Simulation summary

* Sr2AgAu4Ga3 (P-4m2): r²SCAN (remark: metallic, and in good metals electrons carry most of the heat) B/G 4.87, longitudinal elastic wave velocity (v_l) 3.15 km/s, sound velocity v_T (shear mode) 1.27 km/s, mean sound velocity v_m 1.43 km/s, T_D 153 K, minimum lattice thermal conductivity 0.40 W/(m·K)
* orthorhombic CaYNi (Cmcm, #63): r²SCAN (remark: metallic, and in good metals electrons carry most of the heat) B/G 2.02, longitudinal elastic wave velocity (v_l) 4.04 km/s, sound velocity v_T (shear mode) 2.21 km/s, mean sound velocity v_m 2.46 km/s, T_D 244 K, minimum lattice thermal conductivity 0.52 W/(m·K)
* monoclinic KTlSnSe₂ (C2/m, #12): r2SCAN+rVV10 electric field gradient V_zz at Sn -16.9 ×10²¹ V/m², η of the EFG at Sn 0.17
* rhombohedral WTe₂ (tungsten telluride) (R3m, #160): HSE06+D3 calculated minimum direct band gap 1.75 eV, theoretical density 10.46 g/cm^3, E_hull (compound itself excluded from the hull) 15 meV atom⁻¹ [lab value: WTe2 (Pmn21): density = 9.43 g/cm³]
* (111̄) monoclinic ordered AgGa₀.₅Al₀.₅SeS surface (C2, #5): r²SCAN surface energy γ 0.40 J m-2
* La3GaO6 (Cmc21): r²SCAN bulk modulus K 124 GPa
* orthorhombic Sr₃Pd₂Ag₂Ge₄ (Immm, #71): r²SCAN ε_2^inter(3 eV) 6.3, ε_2^inter(5 eV) 8.2
* hexagonal MgZrIn (P6₃/mmc, #194): r²SCAN bulk modulus K 82 GPa
* MgCo2Si (P4/mmm): r²SCAN ε_2^inter(3 eV) 9.7, ε_2^inter(5 eV) 8.1
* NpAgSb2 (P4/nmm): r²SCAN average Bader charge of Np 1.45 e, average Bader charge of Ag -0.15 e, average Bader charge of Sb -0.65 e
* rhombohedral VGaF₆ (R3̄, #148), +2.25% biaxial strain in the (0001) plane, other dimensions held: PBEsol total magnetic moment per atom 0.25 Bohr magnetons per atom
* tetragonal AuAg₂In (P4/mmm, #123), substitutional Hg impurity at the In site (Hg_In), 1 in 8: r2SCAN+SOC mean density of states in a window of roughly ±0.4 eV centred on E_F 0.304 states/eV per atom